When ZnCu2SiTe3S in Cm is calculated with DFT-r2SCAN, the index of refraction (polarization at polar angle 87° from z, azimuth 180° from x) is 3.049, the index of refraction for b-polarized light is 3.174 and the index of refraction (polarization at polar angle 3° from z, azimuth 0° from x) is 3.235.

When MoZn2MgN4 in I-42m is calculated with DFT-r2SCAN, the n (E ⊥ c) is 2.472 and the index of refraction for c-polarized light is 2.671.

We ran r2SCAN and r2SCAN+rVV10 on Ba4PdP2 in I-42d and found that its n (E ⊥ c) is 3.107 and its index of refraction for c-polarized light is 3.739.

When MgCdS2 in Cm is calculated with DFT-r2SCAN, the index of refraction (polarization at polar angle 67° from z, azimuth 0° from x) is 2.120, the index of refraction (polarization at polar angle 23° from z, azimuth 180° from x) is 2.124 and the index of refraction for b-polarized light is 2.130.

We ran DFT-r2SCAN on C5H6BiCl4N in Cc and found that its index of refraction (polarization at polar angle 11° from z, azimuth 0° from x) is 1.730, its index of refraction (polarization at polar angle 79° from z, azimuth 180° from x) is 1.811 and its index of refraction for b-polarized light is 1.838.

We ran DFT-r2SCAN on 6H-SiC and found that its n (E ⊥ c) is 2.557 and its index of refraction for c-polarized light is 2.597. Experiment gives SiC (P63mc) a refractive index of 2.55 (6H, in the basal plane, 300 K, infrared) and a refractive index of 2.68 (6H, at 620 nm, along c, 293 K).

When MgCaBaSb2 in Cmc2_1 is calculated with r2SCAN and r2SCAN+rVV10, the n (E ∥ a) is 3.040, the index of refraction for b-polarized light is 3.032 and the index of refraction for c-polarized light is 2.995.

When InS in P-6m2 is calculated with r2SCAN and r2SCAN+rVV10, the n (E ⊥ c) is 2.541 and the index of refraction for c-polarized light is 2.415.